Formula	Symmetry	Functional	Result
LaCeIr2Ga6	Amm2, No. 38	DFT (r2SCAN)	conventional cell volume 388.9 Å³; number of formula units Z 2; volume per atom 19.44 Å³
hcp Cd	-	MS2	conventional cell volume (2 atoms) 42.46 Å³